{"formula": "K₂Au₃", "sg": "Immm", "xc": "PET-MAD-S 1.6 (machine-learned potential)", "cell volume V (Z = 2) [Å³]": 272.7}
{"formula": "AuCu3-type YPd₃", "xc": "rev-vdW-DF2", "cell volume (4 atoms) [Å³]": 69.14}
{"formula": "MgFe₆Ga₆", "sg": "P6/mmm", "xc": "GGA-PBEsol", "unit cell volume [Å³]": 173.5, "number of atoms in the cell": 13}
{"formula": "zinc-blende InSb", "sg": "F-43m", "xc": "GGA-PBEsol", "unit cell volume [Å³]": 274.4, "number of formula units Z": 4, "volume per atom [Å³]": 34.30}
{"formula": "spinel ZnFeCrO₄", "sg": "Imma", "xc": "r2SCAN+U", "unit cell volume [Å³]": 295.1, "number of formula units Z": 4, "volume per atom [Å³]": 10.54}
{"formula": "InAlPAs", "sg": "Cc", "xc": "GGA-PBEsol", "conventional cell volume [Å³]": 383.6, "number of formula units Z": 4, "volume per atom [Å³]": 23.98}
{"formula": "GePb8C", "sg": "R3m", "xc": "r²SCAN", "unit-cell volume (hexagonal axes, Z = 3) [Å³]": 1051}
{"formula": "half-Heusler MgCuSb", "sg": "F-43m", "xc": "HISS", "volume of the unit cell [Å³]": 237.3, "number of formula units Z": 4}